orthorhombic Ba1 Hf1 Se3(101) surface [Pnma]
functional: the study of adsorption in HSE06+D4 (starting from r2SCAN+rVV10's structures)
HSE06-D4 adsorption energy of CO: -0.39 eV

Ag2MoO4 [Fddd], (001) surface
functional: the study of adsorption in HSE06+D4 (starting from r2SCAN+rVV10's structures)
HSE06-D4 adsorption energy of CO: -0.40 eV